Tl2TiTeO6 (space group R3, rhombohedral)
functional: rev-vdW-DF2
unit cell volume (hexagonal axes): 522.0 Å³
number of atoms in the cell: 30

kyanite (Al2SiO5)
functional: r2SCAN
unit cell volume: 293.2 Å³
number of atoms in the cell: 32

Mn2CoSi3 (space group Cmmm, orthorhombic)
functional: PET-OMat-S (machine-learned potential)
remark: not the ground state
unit cell volume (12 atoms): 158.7 Å³
volume per atom: 13.23 Å³

K2SiP2 (space group Ibam, orthorhombic)
functional: revTPSS
unit cell volume: 549.2 Å³
number of atoms in the cell: 20

gallium orthovanadate (space group Fd-3m, cubic)
functional: r2SCAN+D3(BJ)-ATM
unit cell volume: 548.1 Å³
number of atoms in the cell: 48

Ga4PAs3 (space group I-42m, tetragonal)
functional: GFN1-xTB (tight binding)
unit cell volume: 377.5 Å³
number of formula units Z: 2

Pb4S2SeTe (space group I-4m2, tetragonal)
functional: r2SCAN+SOC
unit cell volume: 469.8 Å³
number of atoms in the cell: 16
volume per atom: 29.36 Å³

LiThCuAs2 (space group P3m1)
functional: r2SCAN
unit cell volume (Z = 1): 103.4 Å³

GeSSe (space group P1)
functional: SevenNet-0 (machine-learned potential)
remark: doubtful: it relaxed to a cell whose proportions differ from the given one's by over 8%
unit cell volume: 328.7 Å³
number of atoms in the cell: 12

Ag4TiS4 (space group I-42m, tetragonal)
functional: PBEsol
unit cell volume (Z = 2): 376.8 Å³

SrAgBi (space group P63/mmc, hexagonal)
functional: SCAN
unit cell volume (Z = 2): 178.1 Å³

Mn2CoZnC (space group P4/mmm, tetragonal)
functional: PBEsol
unit cell volume: 53.51 Å³
number of formula units Z: 1

dithallium sulfide (space group P-3m1, trigonal)
functional: MS2
remark: doubtful: it relaxed to a cell whose proportions differ from the given one's by over 8%
unit cell volume (3 atoms): 87.21 Å³

Co2NiMoO6 (space group R3)
functional: SevenNet-0 (machine-learned potential)
unit cell volume (hexagonal axes): 323.5 Å³
number of atoms in the cell: 30

TiSnF6 (space group P213, cubic)
functional: r2SCAN
unit cell volume (Z = 4): 518.1 Å³

BiAuHfTe4 (space group Pmn21, orthorhombic)
functional: r2SCAN+rVV10
unit cell volume: 442.8 Å³
number of formula units Z: 2

PbSn2ZnTe4 (space group Pmm2, orthorhombic)
functional: WC
unit cell volume (Z = 1): 237.8 Å³

Gd2Cr3Co14 (space group R-3m, rhombohedral)
functional: PBE+U
unit cell volume (hexagonal axes): 723.3 Å³
number of formula units Z: 3

K2MgI4 (space group I4/mmm, tetragonal)
functional: BLYP
unit cell volume (Z = 2): 651.7 Å³

AuAl (space group P21/m)
functional: HISS
unit cell volume: 135.4 Å³
number of atoms in the cell: 8

W3MoGe2Si6 (space group Pm, monoclinic)
functional: PBEsol
unit cell volume (12 atoms): 165.2 Å³

bct elemental tin (space group I4/mmm, tetragonal)
functional: r2SCAN+rVV10
unit cell volume (2 atoms): 52.81 Å³

La5YCo3 (space group C2/m, monoclinic)
functional: r2SCAN
unit cell volume (36 atoms): 1068 Å³

Sn2SSe (space group R-3m, rhombohedral)
functional: SCAN+rVV10
unit cell volume (hexagonal axes): 306.9 Å³
number of formula units Z: 3

InB3P3As (space group P3m1)
functional: r2SCAN
unit cell volume: 125.1 Å³
number of formula units Z: 1

Ta2P3Se8 (space group Pbam, orthorhombic)
functional: r2SCAN+rVV10
unit cell volume: 602.7 Å³
number of formula units Z: 2
volume per atom: 23.18 Å³

C6H8P2O4 (space group P21/c, monoclinic)
functional: vdW-DF3-opt2
unit cell volume (Z = 2): 457.2 Å³

Cr4OSe3Cl4 (space group Pmm2, orthorhombic)
functional: rev-vdW-DF2
unit cell volume: 240.3 Å³
number of formula units Z: 1
volume per atom: 20.03 Å³

B2NP (space group I-42d, tetragonal)
functional: SevenNet-0 (machine-learned potential)
unit cell volume: 134.5 Å³
number of atoms in the cell: 16
volume per atom: 8.409 Å³

CaHgGe (space group P4/nmm, tetragonal)
functional: PET-MAD-S 1.6 (machine-learned potential)
unit cell volume: 144.3 Å³
number of formula units Z: 2

Ba6Sr10Ca (space group P-31m, trigonal)
functional: r2SCAN
unit cell volume (Z = 1): 1013 Å³
volume per atom: 59.59 Å³

niobium monoarsenide (space group I41md, tetragonal)
functional: PBE
unit cell volume: 141.8 Å³
number of formula units Z: 4
volume per atom: 17.72 Å³